Simulation summary

[PBEsol] PtCuAl (P-3m1), (11-20) surface, 8.5 Å film: DOS near EF (about ±0.2 eV) = 0.352 states/eV per atom
[GAM] Rh2Ta (Cmmm): DOS near EF (about ±0.2 eV) = 0.527 states/eV per atom
[rev-vdW-DF2] Cu2Ni3Sn2 (C2/m), under 3 GPa: DOS near EF (about ±0.2 eV) = 0.569 states/eV per atom
[SCAN] Se5TeTl4 (I4/m), under 2 GPa: DOS near EF (about ±0.2 eV) = 0.498 states/eV per atom
[HSEsol] SrRh4P3 (P4/mmm): DOS near EF (about ±0.2 eV) = 0.239 states/eV per atom
[r²SCAN+rVV10] GeI2O2Sn (P4mm): DOS near EF (about ±0.2 eV) = 0.338 states/eV per atom
[rVV10] AsP (C2/m): DOS near EF (about ±0.2 eV) = 0.175 states/eV per atom, mean Fermi speed = 6.105 10⁵ m/s
[v2-sregTM] GdScGe (I4/mmm): DOS near EF (about ±0.2 eV) = 0.637 states/eV per atom, spin polarization ratio near the Fermi energy = 30.39 %, highest spin moment of any atom = 7.028 Bohr magnetons
[AM05] CdIrLi2 (I4/mmm) (remark: doubtful): DOS near EF (about ±0.2 eV) = 0.389 states/eV per atom, mean Fermi speed = 5.608 10⁵ m/s
[r²SCAN+SOC] Sr2IrAgC (P4/mmm): DOS near EF (about ±0.2 eV) = 0.327 states/eV per atom
[PBEsol] CdEuPb (P63mc) (remark: doubtful): DOS near EF (about ±0.2 eV) = 1.356 states/eV per atom
[WC] GaGePt (F-43m): DOS near EF (about ±0.2 eV) = 0.332 states/eV per atom, mean Fermi speed = 9.127 10⁵ m/s
[HSE06] As2Pd8Pt (110) (C2/m), 7.7 Å thin film: DOS near EF (about ±0.2 eV) = 0.375 states/eV per atom
[HSE06] Ge2NpRh2 (I4/mmm), +4.5% [001] uniaxial strain, lateral dimensions fixed: DOS near EF (about ±0.2 eV) = 0.337 states/eV per atom, spin polarization ratio near the Fermi energy = 2.64 %, highest spin moment of any atom = 3.839 Bohr magnetons
[HISS] C2OTi3 (010) (C2/m), 9.1 Å thin film: DOS near EF (about ±0.2 eV) = 0.223 states/eV per atom
[r²SCAN+SOC] AlO4W (Cmmm), -0.75% uniaxial strain parallel to [010]: DOS near EF (about ±0.2 eV) = 0.166 states/eV per atom
[PBEsol] Sn2YZn (P4/mmm): DOS near EF (about ±0.2 eV) = 0.467 states/eV per atom, mean Fermi speed = 6.768 10⁵ m/s, GH = 26.89 GPa, E_VRH = 71.32 GPa, elastic stiffness constant C11 = 93.78 GPa, elastic stiffness constant C12 = 58.64 GPa
[PBEsol] Mo3As (Pm-3n), on the lattice of Cr3As: DOS near EF (about ±0.2 eV) = 0.462 states/eV per atom
[PBEsol] BaMg2InGa (I4mm): DOS near EF (about ±0.2 eV) = 0.501 states/eV per atom, GH = 26.47 GPa, E_VRH = 64.78 GPa, elastic stiffness constant C11 = 76.09 GPa, elastic stiffness constant C12 = 14.01 GPa, elastic stiffness constant C13 = 27.08 GPa
[HSE06] Ta2Nb3Hg (Cmmm): DOS near EF (about ±0.2 eV) = 0.798 states/eV per atom, GH = 51.67 GPa, E_VRH = 141.3 GPa, Hill-averaged Poisson ratio = 0.367, isotropic aggregate VP = 4.381 km/s, S-wave velocity of the polycrystalline material = 2.006 km/s
[r2SCAN] F5In2Pd (P4/mmm), ε_biax = +1% in the (001) plane: DOS near EF (about ±0.2 eV) = 0.065 states/eV per atom, elastic strain energy = -0.065 meV atom⁻¹, direction-averaged in-plane stress σip (positive for tension) = 0.408 GPa
[r2SCAN] AgNi7 (Fmm2): DOS near EF (about ±0.2 eV) = 1.338 states/eV per atom, spin polarization ratio near the Fermi energy = -77.99 %, highest spin moment of any atom = 0.718 Bohr magnetons
[LDA] D022-GaMn3 (I4/mmm), -1% uniaxial strain parallel to [001]: DOS near EF (about ±0.2 eV) = 0.747 states/eV per atom, mean Fermi speed = 2.861 10⁵ m/s, spin polarization ratio near the Fermi energy = -61.10 %, highest spin moment of any atom = 3.439 Bohr magnetons; vs experiment: unstrained GaMn3 (D0_22, I4/mmm): ordered moment 3.29 μB (for Mn, 2b site, total magnitude, tilted 21 deg from c-axis, neutron diffraction)
[PBEsol] B2FePt3 (Fmm2): DOS near EF (about ±0.2 eV) = 0.696 states/eV per atom, spin polarization ratio near the Fermi energy = -43.76 %, highest spin moment of any atom = 2.430 Bohr magnetons
[PBEsol] CuTa5 (P4/mmm): DOS near EF (about ±0.2 eV) = 1.030 states/eV per atom
[optB86b-vdW] AgAlHfPd (110) (F-43m), 6.8 Å thin film (remark: doubtful): DOS near EF (about ±0.2 eV) = 0.745 states/eV per atom
[optPBE-vdW] Ba2CuZn (R3m): DOS near EF (about ±0.2 eV) = 0.869 states/eV per atom, mean Fermi speed = 3.771 10⁵ m/s
[LDA] CoGeNiSi (Pm), ε_biax = -0.5% in the (001) plane: DOS near EF (about ±0.2 eV) = 0.353 states/eV per atom
[HSE06] C3Mo4 (R3m): DOS near EF (about ±0.2 eV) = 0.391 states/eV per atom
[LDA] AgNb6Ni (Pm-3): DOS near EF (about ±0.2 eV) = 1.286 states/eV per atom
[PBEsol] CHfN3Zr3 (110) (P4mm), 11.4 Å thin film (remark: doubtful): DOS near EF (about ±0.2 eV) = 0.348 states/eV per atom
[WC] Pt5In, (010) film, about 8 Å thick ({110} on the underlying cubic axes), with Au for the outermost Pt: DOS near EF (about ±0.2 eV) = 0.662 states/eV per atom